La5Ge2C2 in Pbam
functional: r²SCAN
isochoric heat capacity (50 K): 90.9 J/(mol K)
isochoric heat capacity (100 K): 152.1 J/(mol K)
isochoric heat capacity (200 K): 189.9 J/(mol K)
isochoric heat capacity (298 K): 203.4 J/(mol K)
isochoric heat capacity (600 K): 216.9 J/(mol K)
isochoric heat capacity (1000 K): 221.4 J/(mol K)